Formula	Space group	Method	Result
Sr₃Fe₃N₅ (strontium iron nitride)	P1̄	r2SCAN meta-GGA	unit-cell volume 325.4 Å³; number of formula units Z 2; volume per atom 14.79 Å³
Ga₂SbAs	Ima2	MACE-MPA-0 (machine-learned potential)	unit cell volume 917.8 Å³; number of formula units Z 8
BaAl₄O₇ (barium aluminum oxide)	C2/c	r2SCAN meta-GGA	volume of the unit cell (48 atoms) 663.4 Å³; volume per atom 13.82 Å³
beta-Si₃N₄	-	DFT (PBEsol)	conventional cell volume 147.7 Å³; number of atoms in the cell 14
NaNO2	Imm2	r2SCAN meta-GGA	unit-cell volume 102.3 Å³; number of atoms in the cell 8; volume per atom 12.79 Å³
GaAlAs₂ (gallium aluminum arsenide)	Pmc2₁	GFN1-xTB (tight binding)	cell volume 182.3 Å³; number of formula units Z 2
CuBiO₂ (copper bismuth oxide)	P4mm	PBE+D4	volume of the unit cell 56.70 Å³; number of formula units Z 1
Nb5Te4	I4/m	r2SCAN meta-GGA	cell volume 399.4 Å³; number of formula units Z 2; volume per atom 22.19 Å³